DFT results

C4H2F2N2O3 (space group P212121) by r2SCAN+rVV10 => bandgap pressure coefficient α$_P$ -36.8 meV/GPa, calculated volume deformation potential of the band gap a$_V$ 0.50 eV, calculated direct-gap volume deformation potential a$_V$ 0.05 eV, B 13.7 GPa